First-principles data

We ran EAM (force field) on MoCo3 (Pm-3m) and found that its volume of the unit cell is 49.29 Å³ and its number of atoms in the cell is 4.
We ran DFT-LDA on SnHfO₄ (No. 65) and found that its cell volume V (12 atoms) is 144.6 Å³ and its volume per atom is 12.05 Å³.
When SrBiS₂F (No. 129) is calculated with PBE+D3(BJ), the cell volume V is 225.6 Å³ and the number of formula units Z is 2.
When Ti₄Ni₅Ag₃Al₄ (No. 215) is calculated with EAM (force field), the unit cell volume is 250.9 Å³, the number of formula units Z is 1 and the volume per atom is 15.68 Å³.